Simulation summary

formula, symmetry, case, functional, remark, result, experiment
tetragonal Pt2Si, -, -, "r2SCAN, quasi-harmonic to first order", -, mean linear thermal expansion at 300 K by r2SCAN 8.2 10⁻⁶/K; mean linear thermal expansion from 300 to 1000 K by r2SCAN 8.7 10⁻⁶/K; mean Grüneisen parameter at 300 K by r2SCAN 2.19; thermal pressure coefficient at 300 K by r2SCAN 5.41 MPa/K, -
Ba4SnP4, P42/nmc, -, r2SCAN+rVV10, -, electron density of states mass 1.3 m_e; effective density of conduction states at 300 K 3.6e+19 per cm³; distance to the next conduction band 0.48 eV; hole mass 1.2 m_e; hole density of states mass 2.1 m_e; effective density of valence states at 300 K 7.5e+19 per cm³, -
LaAgAu, P-6m2, -, r2SCAN meta-GGA, -, states at the Fermi level per eV per atom of its element (La 5d) 1.26; states at the Fermi level per eV per atom of its element (La 4f) 0.16; states at the Fermi level per eV per atom of its element (Ag 4d) 0.037; states at the Fermi level per eV per atom of its element (Au 5d) 0.058, -
monoclinic CrS, -, -, r2SCAN+D4, -, formation energy -0.93 eV per atom, "formation enthalpy = -155.65 kJ/mol (monoclinic, 298 K)"
monoclinic HfO2, P2_1/c, nearest-neighbor Lu_Hf–Lu_Hf pair, r2SCAN meta-GGA, the host may rearrange around Lu_Hf–Lu_Hf(0), transition level above valence band (0/-2) 0.35 eV, -
Ba2NiRhSi2, P-4m2, -, r2SCAN+rVV10, -, field gradient Vzz (Ba) -10.8 ×10²¹ V/m²; field gradient's asymmetry (Ba) 0.01; quadrupole coupling size (Ba) 61.4 MHz; highest NQR line (Ba) 30.7 MHz; field gradient Vzz (Ni) -1.22 ×10²¹ V/m²; field gradient's asymmetry (Ni) 0.00, -
TaNiAl, Imma, -, r2SCAN meta-GGA, -, plasma frequency 3.21 eV; rms Fermi velocity 3.03 ×10⁵ m/s; resistivity times mean free path 16.3 ×10⁻¹⁶ Ω m²; lowest plasma frequency 3.05 eV; highest plasma frequency 3.31 eV; resistivity times mean free path along best axis 14.9 ×10⁻¹⁶ Ω m², -
AgBiSnSe3, P2_1/m, -, r2SCAN shifted to the HSE06 gap + spin-orbit coupling, -, calculated onset above band gap 0.10 eV; onset of direct absorption at 10 per μm 1.33 eV; direct absorption at 589 nm 54 per μm; efficiency of an ideal solar cell 0.5 μm thick by direct absorption 27.8 %, -
YScS3, Pnma, temp. 600 K, r2SCAN meta-GGA, -, frequency below which heat is carried in 100 nm grains (50%) 82 cm-1; frequency below which heat is carried in 100 nm grains (90%) 234 cm-1, -
TaNb3Mo4, Pmmm, -, r2SCAN meta-GGA, -, states at Fermi level with spin-orbit coupling 0.56 per eV per atom, -
OsOCl4, I4/m, -, r2SCAN+rVV10, -, "sizes of spin moments (with spin-orbit coupling, Os) 0.54 μB", -
BaCl2, P-62m, -, r2SCAN+rVV10, -, bulk over shear modulus 2.29; longitudinal sound speed 3.95 km/s; transverse sound speed 2.08 km/s; mean sound speed 2.32 km/s; Debye temperature 226 K; minimum lattice thermal conductivity 0.48 W/(m K), -
HgBeS2, Pna2_1, -, r2SCAN meta-GGA, -, "rms displacement at 298 K (S, a) 0.095 Å; rms displacement at 298 K (S, b) 0.092 Å; rms displacement at 298 K (S, c) 0.091 Å", -
kotoite-type Mg3(BO3)2, -, "point defect F_O, 8h site at (0.2, 0.7, 0.36)", HSE06 hybrid DFT, -, transition level above valence band (+1/-1) 4.98 eV; transition level below conduction band (+1/-1) 2.29 eV, -
Y2SCl4, C2/c, -, r2SCAN meta-GGA, -, "electrons per atom (filled shells, Y 4d) 1.6; electrons per atom (filled shells, S 3p) 4.8; band centre from the valence band top (filled shells, S 3p) -1.02 eV; electrons per atom (filled shells, Cl 3p) 5.5; band centre from the valence band top (filled shells, Cl 3p) -2.41 eV", -
K2NiPuO6, I4/mmm, -, HSE06 hybrid DFT, -, sizes of the largest moments within atomic spheres (Pu) 1.33 μB; sizes of the largest moments within atomic spheres (Ni) 0.99 μB; sizes of the largest moments within atomic spheres (O) 0.12 μB, -